DFT results

[r2SCAN+rVV10] GdBiO2Br2 in P4mm, tetragonal: net magnetic moment μ = 0.0 μB per atom
[DFT-r2SCAN] VRu4Si3 in Im-3m, cubic: bulk elastic modulus = 284 GPa
[DFT-r2SCAN] MgAl2GeN4 in Pmn2_1, orthorhombic, temperature: 300: largest principal value of the r2SCAN BTE lattice thermal conductivity tensor at room temperature = 94.17 W/(m·K), Tr(κ_L)/3 of the isotopically pure material at room temperature (BTE, r2SCAN functional) = 98.87 W/(m·K), relative weight of four-phonon processes in the scattering of heat-conducting phonons at room temperature (r2SCAN Boltzmann transport) = 1.6 %, r2SCAN BTE mean free path Λ_50 at 50% thermal conductivity accumulation at room temperature = 355.6 nm, lattice contribution to the thermal conductivity along a at room temperature (Boltzmann transport, r2SCAN functional) = 94.17 W/(m·K), b-axis κ_l at room temperature obtained by solving the BTE with the r²SCAN functional = 82.98 W/(m·K)
[r2SCAN+D3(BJ)] Hg2MnTcF12 in C2/m, monoclinic (remark: doubtful): N(E) within ~0.4 eV of E_F = 0.203 states/eV per atom, spin polarisation near the Fermi level = 6.27 %
[DFT-r2SCAN] Gd3Co2Ge4 in C2/m, monoclinic, (010)-oriented surface, top layer Gd3Co2Ge4, then Gd3Co2Ge4: mean of the two principal surface stresses (tension positive) = 1.2 N/m
[r2SCAN+rVV10] Ba3AlO3NH2 in Cmce, orthorhombic: average volume per atom = 15 Å3/atom
[r2SCAN and r2SCAN+rVV10] ZnBeTe2 in Pmn21: static dielectric constant κ = 9
[DFT-r2SCAN] HfGa2Al8 in Immm: volume-specific absorption cross-section σ_abs/V of a small sphere in H₂O (400–700 nm) = 8.2 μm²/μm³, volume-specific absorption cross-section σ_abs/V of a small sphere in H₂O (700–1350 nm) = 2.8 μm²/μm³
[DFT-HSE06] ordered In0.6Ga0.4As0.2Sb0.8 in R3m, rhombohedral, uniaxially strained by -2.25% along [0001], zero transverse strain: calculated smallest valence-to-conduction band gap at the same k-point = 0.269 eV, elastic strain energy = 5.272 meV atom⁻¹, uniaxial stress σ (positive in tension) = -2.479 GPa
[r2SCAN+rVV10] Ca2LaRu in Cmcm, orthorhombic: volume-specific absorption cross-section σ_abs/V of a small sphere in H₂O (400–700 nm) = 23 μm²/μm³, volume-specific absorption cross-section σ_abs/V of a small sphere in H₂O (700–1350 nm) = 5.8 μm²/μm³
[HSE06+D3] C2Cl4N3P in Cmcm, orthorhombic, ε_[001] = -3%, uniaxial: longest Cl bond length in the first coordination shell = 1.962 angstrom, mean transverse strain ε_trans = 0.263 %
[DFT-r2SCAN] CaAu4Ge2 in C2/m, monoclinic: C44 = 13.1 GPa, C55 = 41.9 GPa, C66 = 48.2 GPa, C15 = -1.3 GPa, C25 = -0.7 GPa, C35 = -2.0 GPa
[DFT-r2SCAN] MgHfAs2 in P-3m1, trigonal: average volume per atom = 21 Å3/atom
[HSE06 + SOC] ordered Hf0.25Zr0.75O2 in P1, triclinic, conduction-band electrons: maximum power factor divided by relaxation time at room temperature = 16 ×10¹⁰ W/(m K² s), maximum power factor divided by relaxation time at 600 K = 35 ×10¹⁰ W/(m K² s), maximum power factor divided by relaxation time at 900 K = 47 ×10¹⁰ W/(m K² s)
[r2SCAN with HSE06 band edges] AlN(0001) contacted by Y (remark: this method failed its lab check): barrier height Φ_Bn = 1.51 eV, barrier height Φ_Bp = 4.09 eV
[r2SCAN+rVV10] LiTl2PSe4 in I-4: E_hull = 44 meV atom⁻¹, atomization energy per atom = 3.11 eV atom⁻¹, calculated density = 5.84 g cm⁻³, ΔH_f (incl. SOC) = -0.489 eV atom⁻¹
[DFT-r2SCAN] BaPtGe3 in I4mm, tetragonal: CIE L* = 76, CIE a* = 2, b* coordinate in CIELAB colour space = -2, chroma in the CIE L*a*b* colour space = 3
[r2SCAN with HSE06 band edges] Cu4Zr7S16 in R3m, V on Zr's site, site 9b at 0.16 0.84 0.39: ZPL position for hole capture by a center of charge -1 = 0.70 eV, lattice reorganization energy λ (h⁺ capture, initial q = -1) = 0.22 eV, avg. phonon energy (h⁺ capture at q = -1) = 21 meV, S (Huang–Rhys, lower bound) for h⁺ capture at q = -1 = 10.6, classical barrier height E_b for nonradiative h⁺ capture at q = -1 = 0.27 eV, peak emission energy E_em for hole capture at charge -1 (if radiative) = 0.48 eV
[DFT-r2SCAN] GdCoGa2 in Cmmm: g(E_F) = 0.56 per eV per atom
[DFT-PBEsol] BaEu4Y4 in I4/mmm, tetragonal: second-order elastic constant C13 = 20.74 GPa, second-order elastic constant C33 = 34.28 GPa, second-order elastic constant C44 = 23.90 GPa, maximum local spin moment = 7.004 Bohr magnetons, VRH Poisson's ratio = 0.257, polycrystalline P-wave velocity = 2.736 km s⁻¹
[DFT-r2SCAN] MnTa2Se4 in C2/m, monoclinic, at T = 600 K: median free path of the heat carriers = 10 nm, median group velocity of heat-carrying phonons = 2.1 km s⁻¹, median heat-carrier lifetime = 4.9 ps
[DFT-HSE06] AgCuCdSiTe4 in I-4, tetragonal, substitutional fluorine impurity at the tellurium site (FTe): trap level E_t − E_v (+/0) = 1.15 eV, trap depth E_c − E_t (+/0) = 0.01 eV
[r2SCAN+rVV10 with HSE06 band edges] In3AsSe6 in P-1, triclinic, vacant selenium site (VSe), Wyckoff 2i, x = 0.26, y = 0.95, z = 0.09, growth conditions giving the defect its lowest formation energy (remark: further charges may be stable): formation energy in the +2 charge state with the Fermi level at the valence band maximum = -0.22 eV, formation energy in the +1 charge state with the Fermi level at the valence band maximum = 1.05 eV, formation energy in the 0 charge state with the Fermi level at the valence band maximum = 1.41 eV
[rMS-RPBEl] TiMoTe4 in P-6m2, hexagonal (remark: doubtful: it includes the strain energy of another functional's geometry): formation energy = -0.4 eV atom⁻¹